DFT results

BaCuInSn2 (space group Imm2, orthorhombic)
functional: r²SCAN
interband ε2 (3 eV): 14
interband ε2 (5 eV): 5.5

TiPtZnAl (space group F-43m)
functional: r²SCAN
states at the Fermi level per eV per atom of its element (Ti 3d): 1.05
states at the Fermi level per eV per atom of its element (Pt 5d): 0.28
states at the Fermi level per eV per atom of its element (Zn 3d): 0.008
states at the Fermi level per eV per atom of its element (Al 3p): 0.20

AgBiP2Se6 (space group R-3, rhombohedral)
functional: r²SCAN+rVV10
electron effective mass: 0.36 m_e

F-43m AlP(100) grown on I-42d ZnGeP2(100), fit 3
functional: r²SCAN+rVV10
shortest distance across: 2.30 Å